Simulation summary

HoAu3Al7 (R-3c) by r2SCAN+rVV10 => ρ × λ 28.3 10⁻¹⁶ Ω m², product of bulk resistivity and mean free path along the most favourable axis 22.1 10⁻¹⁶ Ω m², ρ_0λ along the worst transport axis 64.8 10⁻¹⁶ Ω m², charge-current spin polarization P_j (majority spin positive) 0.00 %